Computed values

- monoclinic GdNbSiN4 in C2/c: DFT (r2SCAN) net spin moment 0.00 μB per atom
- orthorhombic ordered Ba0.5Ca0.5ZrO3 in Imm2: DFT (r2SCAN) net spin moment 0.00 μB per atom